{"formula": "Cl2Na2Nb2O5", "sg": "I4/mmm", "xc": "r2SCAN shifted to the HSE06 gap", "refractive index at 589 nm (E ⊥ c)": 2.18, "refractive index n in the crystallographic c direction at λ = 589 nm": 2.02}
{"formula": "Bi2Te3", "sg": "Fmm2", "xc": "HSE06+SOC", "thermopower S (undoped, T = 300 K) [μV K⁻¹]": -159, "thermopower S (undoped, T = 600 K) [μV K⁻¹]": -84, "thermopower S (undoped, T = 900 K) [μV K⁻¹]": -57}
{"formula": "BiS4Sn2", "sg": "R-3m", "xc": "r2SCAN+rVV10", "electric field gradient Vzz at Bi [×10²¹ V/m²]": 3.16, "quadrupole asymmetry parameter for bismuth": 0.00, "magnitude of the Bi quadrupole coupling constant [MHz]": 32.3, "highest ν_NQR(Bi) [MHz]": 5.38, "electric field gradient Vzz at Sn [×10²¹ V/m²]": -1.84, "quadrupole asymmetry parameter for tin": 0.00}
{"formula": "DyGaSn(10-12) slab", "sg": "P63/mmc", "xc": "r2SCAN", "surface energy σ [J/m²]": 0.65}